Calculated properties

r2SCAN meta-GGA gives Si4CGe3 (#38) a longest Si–X distance (X = first-shell neighbor) of 2.370 Å.